We ran r²SCAN+rVV10 with HSE06 band edges on S on Tl's site in LiTlS (P4/nmm) (in the growth that favours it most) and found that its formation energy (EF = Eg/2) is 0.96 eV.
When a-SiO2–Al2O3–TiO2 (75.1 mol% SiO2, 15.6 mol% Al2O3, 9.2 mol% TiO2) is calculated with HSE06 hybrid DFT (remark: a learned potential made the glass), the calculated band gap Eg including band-tail states is 4.615 eV.
We ran r²SCAN with HSE06 band edges on a Cs-site vacancy in Cs5BiMo4O16 (C2/c) (8f (0.12, 0.19, 0.95), growth conditions giving the lowest defect formation energy) and found that its formation energy (EF = Eg/2) is 0.11 eV.
When Hf2ZnN (P63/mmc) is calculated with r2SCAN meta-GGA, the G-modulus is 94.7 GPa, the elastic modulus is 236 GPa, the Poisson's ratio is 0.24, the mass per unit volume is 11.7 g/cm^3, the incompressibility K is 154 GPa and the universal anisotropic index is 0.10.
We ran r2SCAN meta-GGA on Nb3V3Rh2 (R32) and found that its magnitude of the V quadrupole coupling constant is 1.09 MHz, its maximum vanadium nuclear quadrupole resonance (NQR) frequency is 0.235 MHz, its principal component of the electric field gradient at the rhodium site is -0.12 ×10²¹ V/m² and its quadrupole asymmetry parameter for rhodium is 0.00.
When Sr2Cu6Sn (C2/m) is calculated with DFT (PBEsol), the frequency of the lowest Γ-point optical mode (negative values denote imaginary frequencies) is 64.22 cm⁻¹.
When HfTiO4 (P212121) is calculated with r2SCAN meta-GGA (remark: without LO-TO splitting), the top zone-centre optical mode is 830 cm⁻¹.
We ran HSE06 hybrid DFT on In8SnPb (C2/m) (biaxially strained by -2.4% in the (010) plane) and found that its calculated Eg is 0.00 eV.
When SrB2S4 (R-3) (biaxially strained by +1% in the (0001) plane) is calculated with r2SCAN meta-GGA, the CBM effective mass is 1.37 m_0.
When SiTe2 (I-42d) is calculated with r2SCAN meta-GGA, the bulk modulus is 17 GPa.
When MgAl2O4 (P3m1) is calculated with r2SCAN meta-GGA, the ω_max is 859 cm⁻¹, the frequency of the uppermost LO branch as q → 0 is 859 cm⁻¹, the average phonon frequency is 474 cm⁻¹, the Debye temperature θD from the average phonon frequency is 909 K, the largest phonon band gap is 0 cm⁻¹ and the zero-point vibrational energy is 88.1 meV/atom. Measurements on MgAl2O4 (spinel, Fd-3m) find a Debye temperature of 879 K (298 K, from elastic constants, from room-temperature elastic data).
When HfTiCu4 (Cmmm) is calculated with r2SCAN meta-GGA, the elastic tensor component C44 is 68.6 GPa, the elastic tensor component C55 is 3.0 GPa and the elastic tensor component C66 is 68.4 GPa.
We ran r²SCAN with HSE06 band edges on a Zn antisite on the Au site in ZnAu2F8 (P21/c) (remark: further charges may be stable) and found that its zero-phonon line energy E_ZPL for capture of an electron by the defect with charge 0 is 1.63 eV, its lattice relaxation energy for electron capture by the 0 charge state is 0.56 eV, its ⟨ħω⟩ (e⁻ capture, initial q = 0) is 60 meV, its lower bound on the Huang–Rhys factor S for electron capture in charge state 0 is 9.4, its configuration-coordinate crossing-point barrier for electron capture by the 0 charge state is 0.50 eV and its emission peak energy for radiative electron capture in charge state 0 is 1.06 eV.
When the (10-11) surface of Sc4N3 (R-3m) (ending in Sc over N, Sc, Sc, N and N) is calculated with r2SCAN meta-GGA, the work function Φ is 3.02 eV.
We ran r2SCAN meta-GGA on ScHfYTi5 (Amm2) (fixed ScHfZrTi5 cell) and found that its nearest-neighbor distance averaged over all atoms is 2.914 angstrom and its mean Y-site bond distance (CN = 12) is 3.052 angstrom.
When K3BrCl2F6 (C2/m) is calculated with HSE06 hybrid DFT, the enthalpy of mixing ΔH_mix from the R-3m end members KClF2 and KBrF2 is 0.718 meV/atom.